We ran DFT (r2SCAN) on the cesium bismuth fluoride Cs13Bi3F4 in Im-3m and found that its magnetic moment per formula unit is 0.00 μB.

When the indium fluoride InF3 in R-3c is calculated with r2SCAN+rVV10, the magnetic moment per formula unit is 0.00 μB.

We ran HSE06+D3(BJ) on the iron nickel telluride FeNiTe in P-3m1 and found that its magnetic moment is 3.54 μB per formula unit.

When A15 Nb3Pt is calculated with DFT-PBE, the magnetic moment is 0.00 μB/formula unit.

When the scandium chromium gallium germanide Sc3CrGa3Ge2 in P-62m is calculated with DFT (r2SCAN), the total spin moment is 0.00 μB per formula unit.

We ran r2SCAN+U on the vanadium oxide V2O5 in P4_2/mbc and found that its magnetic moment per formula unit is 0.00 μB.

We ran DFT (r2SCAN) on the cadmium nickel fluoride CdNiF4 in P4/mmm (remark: not the ground state) and found that its magnetic moment per formula unit is 0.00 μB.

When the barium titanium oxide BaTiO3 in P4_1 is calculated with DFT-PBE, the total spin moment is 0.00 μB per formula unit.

We ran DFT (r2SCAN) on BiSbF6 in Pmn2_1 and found that its net moment is 0.00 μB/formula unit.

We ran DFT (r2SCAN) on MgMn2SSe2 in Imm2 (remark: not the ground state) and found that its total magnetic moment is 10.00 μB per formula unit.

When the La-Au compound LaAu5 in P6/mmm is calculated with DFT (r2SCAN), the total magnetic moment is 0.00 μB per formula unit.

When Cu2GeSe2S in Cmc2_1 is calculated with r2SCAN+rVV10, the magnetic moment is 0.00 μB/formula unit.

When Ni2NbBO6 in Pnma is calculated with r2SCAN+U, the total magnetic moment is 0.00 μB/formula unit.

We ran PBE0 on BaGaO(BO3) in P3 and found that its total magnetic moment is 0.00 μB per formula unit.

We ran MS2 on the iron silicide FeSi in P6/mmm (remark: other calculations of this phase find no net moment) and found that its total magnetic moment is 1.35 μB per formula unit.

When BiCu15CdZn8Ge7S32 in P-4 is calculated with DFT (r2SCAN), the magnetic moment per formula unit is 0.00 μB.

When C10H14N4NiO10 in P-1 is calculated with HSEsol (remark: another spin order may be lower), the net magnetic moment is 2.00 μB/formula unit.

When Li3CeBi2 in P-3m1 is calculated with DFT (LDA) (remark: other calculations of this phase find no net moment), the net magnetic moment is 0.97 μB/formula unit.

When Gd3NSe3 in Pnma is calculated with r2SCAN+rVV10, the magnetic moment per formula unit is 0.00 μB.

We ran DFT (r2SCAN) on Ni7Ga in Fm-3m and found that its net moment is 4.04 μB/formula unit.

We ran DFT (r2SCAN) on Zr2B2C in R-3m and found that its total spin moment is 0.00 μB/formula unit.

We ran SCAN on MnAl2O4 spinel and found that its magnetic moment is 0.00 μB/formula unit.

When MoRu4Al3 in Im-3m is calculated with DFT (r2SCAN), the total magnetic moment per formula unit is 0.00 μB.

We ran hybrid DFT (HSE06) on the sodium gadolinium titanium oxide NaGdTi2O6 in Pmn2_1 (remark: the magnetic order is undecided) and found that its total magnetic moment is 7.0 μB per formula unit.

When CaMnAsBr in Pmm2 is calculated with DFT-PBEsol (remark: not the ground state), the magnetic moment is 4.88 μB per formula unit.

We ran DFT (r2SCAN) on Ti6ZnSb in Pm-3 (remark: the magnetic order is undecided) and found that its total magnetic moment is 1.19 μB per formula unit.

We ran DFT-PBE on TlSbS2 in P21/m and found that its total spin moment is 0.00 μB per formula unit.

When TlZnB5O10 in P2_1/c is calculated with DFT (r2SCAN), the total magnetic moment per formula unit is 0.00 μB.

When Li2Bi4Se7 in R-3m is calculated with r2SCAN+D4, the net magnetic moment is 0.00 μB/formula unit.

We ran DFT (LDA) on CrSb in Cmcm (remark: another spin order may be lower) and found that its total magnetic moment is 2.60 μB per formula unit.

We ran DFT (r2SCAN) on the Hf-Mn compound Hf2Mn in Fd-3m and found that its magnetic moment is 0.00 μB/formula unit.

When the potassium gallium sulfide K13Ga19S32 in P1 is calculated with r2SCAN+rVV10, the total spin moment is 0.00 μB per formula unit.